{"compound": "NiPtAl2", "space_group": "No. 123", "method": "LAK", "unit cell volume (Z = 1) [Å³]": 53.71}
{"compound": "RuTiS4", "space_group": "No. 65", "method": "GGA-PBEsol", "unit cell volume [Å³]": 215.7, "number of atoms in the cell": 12}
{"compound": "Ge7Si5", "space_group": "R3", "method": "GFN1-xTB (tight binding)", "unit cell volume (hexagonal axes) [Å³]": 840.6, "number of atoms in the cell": 36}
{"compound": "Ca3Ta4O12F2", "space_group": "R-3m", "method": "r²SCAN", "unit cell volume (hexagonal axes) [Å³]": 849.2, "number of atoms in the cell": 63}
{"compound": "LaCu2Ga2", "space_group": "No. 129", "method": "MACE-MPA-0 (machine-learned potential)", "unit cell volume (Z = 2) [Å³]": 187.7, "volume per atom [Å³]": 18.77}
{"compound": "RbKAl2H8", "space_group": "No. 65", "method": "GGA-PBEsol", "unit cell volume [Å³]": 282.1, "number of atoms in the cell": 24, "volume per atom [Å³]": 11.75}
{"compound": "Mo4SnGeC2", "space_group": "No. 187", "method": "optPBE-vdW", "unit cell volume [Å³]": 114.7, "number of formula units Z": 1, "volume per atom [Å³]": 14.34}
{"compound": "TaAs2", "space_group": "No. 12", "method": "r²SCAN", "unit cell volume (12 atoms) [Å³]": 216.6}
{"compound": "NiPtGe", "space_group": "No. 129", "method": "r²SCAN", "unit cell volume [Å³]": 81.48, "number of atoms in the cell": 6}
{"compound": "RbPu4O12", "space_group": "No. 2", "method": "r²SCAN+U", "unit cell volume (17 atoms) [Å³]": 304.6}
{"compound": "TaTi3Ru4Ni4Pt4", "space_group": "No. 71", "method": "GGA-PBEsol", "unit cell volume (Z = 2) [Å³]": 429.2, "volume per atom [Å³]": 13.41}
{"compound": "cubic double perovskite Sr2CrSbO6", "method": "GGA-PBE", "unit cell volume [Å³]": 504.4, "number of atoms in the cell": 40}
{"compound": "HfAg2", "space_group": "P4/nmm", "method": "GGA-PBEsol", "unit cell volume [Å³]": 110.1, "number of atoms in the cell": 6}
{"compound": "SrMgZn2F8", "space_group": "No. 65", "method": "PET-MAD-S 1.6 (machine-learned potential)", "unit cell volume [Å³]": 312.7, "number of formula units Z": 2}
{"compound": "Nb2ZnCl6", "space_group": "No. 12", "method": "HSE06+D3(BJ)", "unit cell volume [Å³]": 355.1, "number of atoms in the cell": 18}
{"compound": "TiSiC2", "space_group": "No. 156", "method": "MACE-MPA-0 (machine-learned potential)", "unit cell volume [Å³]": 142.2, "number of atoms in the cell": 12}